First-principles data

| Formula | Symmetry | Functional | Result |
|---|---|---|---|
| CaMg2AlN3 | P63mc | r2SCAN | cell volume (14 atoms) 173.3 Å³; volume per atom 12.38 Å³ |
| RhS2 | Pnnm | PBEsol | cell volume 94.88 Å³; number of formula units Z 2 |
| monoclinic Al2AsGa3N4 | Cm, #8 | SevenNet-0 (machine-learned potential) | cell volume 264.6 Å³; number of formula units Z 2 |
| tetragonal Pb2S3SeSn2 | P4mm, #99 | PET-OMat-S (machine-learned potential) | cell volume 215.6 Å³; number of atoms in the cell 8 |
| tetragonal GaSr3 | P4/mmm, #123 | PET-OMat-S (machine-learned potential) | cell volume (Z = 1) 167.9 Å³ |
| hexagonal CaPt5 | P6/mmm, #191 | PET-OMat-S (machine-learned potential) | cell volume 111.4 Å³; number of formula units Z 1 |
| rhombohedral ClH2Tm | R-3m, #166 | r2SCAN+rVV10 | cell volume (hexagonal axes) 325.2 Å³; number of atoms in the cell 24 |
| SnP2S6 | R3 | optB86b-vdW | cell volume (hexagonal axes, 27 atoms) 609.1 Å³ |
| rhombohedral BiO12Y6 | R-3, #148 | r2SCAN | cell volume (hexagonal axes) 794.0 Å³; number of atoms in the cell 57 |
| cubic Co4PtZr | F-43m, #216 | r2SCAN | cell volume (24 atoms) 313.9 Å³ |
| tetragonal KLiTe | P4/nmm, #129 | r2SCAN | cell volume 180.6 Å³; number of formula units Z 2; volume per atom 30.10 Å³ |
| Zr8NiPtAl2 | P422 | SevenNet-l3i5 (machine-learned potential) | cell volume 244.5 Å³; number of formula units Z 1 |